Calculated properties

Compound	Space group	System	Functional	Remark	Result	observed
La2RuIr3	P-3m1	-	r2SCAN+rVV10	-	bulk modulus 184 GPa	-
LaPt₂GeSi	P4/nmm	-	r²SCAN	-	L* value 73; color coordinate a* 8; color parameter b* 0.00; CIELAB chroma 8	-
C7H7LiO4	P21/c	O vacancy, site 4e at 0.24 0.05 0.25, in equilibrium with the phases into which the crystal would decompose	r2SCAN+rVV10 with HSE06 band edges	-	defect formation energy with EF halfway between the VBM and CBM -0.04 eV	-
Zn₃Se₂S	Cc	-	r²SCAN	-	lattice thermal conductivity along the most conductive direction at room temperature (BTE, r2SCAN) 15.59 W/(m·K); lattice thermal conductivity enhancement on isotopic purification at room temperature (r2SCAN) 3.83 %	-
GdCu(SeO₃)₂Cl	P1̄	-	HSE	-	computed E_gap 3.65 eV	-
NbAs₂	C2/m	-	r²SCAN	-	single-crystal elastic constant C46 16.7 GPa	-
ordered Sr₀.₅Ca₀.₅ZnF₄	I4̄	-	r²SCAN	-	mh* (ab plane) 12 mₑ; mh* along c 8.1 mₑ	-
Cu₆AlSn	P6̄m2	-	r²SCAN	-	N(EF) 0.29 per eV per atom	-
Tl₆TeO₁₂	R3̄	-	r²SCAN	-	square root of the per-axis mean-square displacement (MSD) of Tl at 298 K 0.081 Å; square root of the per-axis mean-square displacement (MSD) of Te at 298 K 0.064 Å; square root of the per-axis mean-square displacement (MSD) of O at 298 K 0.092 Å	-
KNb2AsS2	P-6m2	-	r2SCAN+rVV10	-	formation energy from the elements -1.21 eV per atom	-
Ba₁₂MgAu₅	Immm	-	r²SCAN	-	local magnetic moment on Mg 0.23 Bohr magnetons	-
Th3P4	I-43d	-	r²SCAN	-	E_above_hull 0.0 meV/atom; E_coh per atom 6.11 eV per atom; ρ 8.34 g/cm³; ΔHf (incl. SOC) -1.631 eV per atom	density 8.59 g/cm³ (X-ray), formation enthalpy -1195.1 kJ/mol (298 K, relative to white phosphorus)
MgBe₃Te₄	Pmc2₁	-	r2SCAN+rVV10	-	shear modulus μ 29 GPa; Young's modulus of elasticity 75 GPa	-
Al₂S₂Te	I4₁md	-	r²SCAN	-	electron band mass 0.52 mₑ	-
Ba₂Sc₂O₅	Pbam	-	r²SCAN	-	shear modulus μ 54 GPa; Young's modulus of elasticity 138 GPa	-
Hg₂TlBr	Cmcm	-	r2SCAN+rVV10	-	N_5d(EF) of Hg in states/(eV·Hg atom) 0.002; N_6s(EF) of Tl in states/(eV·Tl atom) 0.005; N_6p(EF) of Tl in states/(eV·Tl atom) 0.089; N_4p(EF) of Br in states/(eV·Br atom) 0.014	-
Mg₃BN₃	P4/mmm	-	DD-r2SCANH	-	computed E_gap 1.96 eV	-
Zn2SnO4	P4122	interstitial Zn, in the growth that favours it most	r2SCAN with HSE06 band edges	further charges may be stable	E_f(q = +2, EF = E_VBM) -3.26 eV; E_f(q = +1, EF = E_VBM) -0.11 eV; E_f(q = 0, EF = E_VBM) 3.12 eV	-
Sc(NH₃)₂Br₃	P1̄	-	HSE	-	computed smallest valence-to-conduction band separation at the same k-point 4.60 eV; computed band gap including spin-orbit coupling 4.55 eV	-
Au₂HgIn	Pmmn	-	r2SCAN+rVV10	-	average volume per atom 22.0 A^3/atom	-
Hf2RuSi2	Immm	-	r²SCAN	-	hafnium 5d occupation number per atom 3.1; Hf 5d-band center vs. EF (occupied states) -2.48 eV; ruthenium 4d occupation number per atom 7.4; Ru 4d-band center vs. EF (occupied states) -2.91 eV; silicon 3p occupation number per atom 2.9; Si 3p-band center vs. EF (occupied states) -3.98 eV	-
BaMgRh₂N₂	P4/mmm	-	HSE12s	-	lowest zone-centre optic mode frequency (negative when imaginary) -121.1 1/cm	-
Ga₂CrTe₄	P3̄m1	-	r2SCAN+rVV10	-	exfoliation energy (E_exf) 18.3 meV/Å²; E_exf per atom 39 meV/atom; N(EF) of the monolayer 0.38 per eV per atom; monolayer WF 3.81 eV; single-layer total magnetization 3.85 μB per formula unit	-
Ba2IrO3	Immm	-	r²SCAN	metallic, and in good metals electrons carry most of the heat	electronic contribution to the thermal conductivity at room temperature (Wiedemann–Franz law) 61 W/(m·K); K/G 2.11; longitudinal elastic wave velocity (vl) 4.67 km/s; speed of sound (transverse waves) 2.52 km/s; Debye-averaged speed of sound 2.81 km/s; Debye characteristic temperature 323 K; minimum lattice thermal conductivity κ_min 0.80 W/(m·K)	-